Computed values

Formula, Space group, Case, Method, Remark, Result
monoclinic C7H4BClF3KO, P2_1/c, -, r2SCAN+rVV10, -, second-order elastic constant C44 3.1 GPa; second-order elastic constant C55 1.0 GPa; second-order elastic constant C66 10.4 GPa; second-order elastic constant C15 3.4 GPa; second-order elastic constant C25 -0.5 GPa; second-order elastic constant C35 -0.8 GPa
orthorhombic Sr2MgSb2, Cmc2_1, -, r2SCAN+rVV10 and r2SCAN, -, Fröhlich polaron constant α of conduction electrons 0.785; conduction-band polaron binding energy 16 meV; polaron-renormalized electron effective mass 0.36 m0; hole–LO-phonon Fröhlich coupling α_h 0.976; hole-polaron binding energy E_b 21 meV; polaron-renormalized hole effective mass 0.64 m0
monoclinic Sr6Pd5O15, C2, "V_O, 4c site (0.14, 0.85, 0.85), in equilibrium with the host's decomposition products", r2SCAN with HSE06 band edges, -, formation energy at the VBM for charge state 0 0.54 eV; formation energy at the VBM for charge state -1 2.26 eV
rhombohedral Sr6Mn5O15, R32, -, r2SCAN+U, -, average self-force constant of Sr 103 N/m; average self-force constant of Mn 423 N/m; average self-force constant of O 186 N/m
monoclinic Ga2TeSe2, Cc, -, rev-vdW-DF2, -, mass density 5.22 g/cm³; decomposition energy ΔE_d (compound minus competing phases) 15 meV/atom
AuSn(10-10)/Sr2TiO4(110) junction, -, -, r2SCAN+rVV10, this method failed a lab check: work of separation, separation work 0.568 J m-2
cubic Zn(NO3)2, Pa-3, -, r2SCAN, -, "pressure derivative of the band gap -11.7 meV/GPa; theoretical band gap volume deformation potential 0.58 eV; theoretical direct band gap deformation potential ∂E_g,dir/∂ln V 0.47 eV; bulk modulus 49.8 GPa"
orthorhombic Ca3P4, Fdd2, -, r2SCAN, -, hull distance 25 meV/atom; energy of cohesion 3.96 eV per atom; mass density 2.59 g/cm³
orthorhombic Ni6SnPb, Cmmm, -, HSE06, -, E_f -0.01 eV per atom
La3W2N6, I4/mmm, "neutral B interstitial, 33-atom cell, from the pure elements", HSE06, doubtful: it includes the strain energy of another functional's geometry, energy of formation 0.89 eV
cubic Cu7Ge, Fm-3m, shear strain of +2.25% between the [110] and [001] directions, PET-OMAD-S (machine-learned potential), -, elastic strain energy 1.316 meV/atom; shear stress τ 1.589 GPa
Mg14ZnFeO16, P4/mmm, -, r2SCAN+U, -, "single-axis rms displacement u_rms (Mg, 0 K) 0.047 Å; single-axis rms displacement u_rms (Zn, 0 K) 0.039 Å; single-axis rms displacement u_rms (Fe, 0 K) 0.039 Å; single-axis rms displacement u_rms (O, 0 K) 0.051 Å"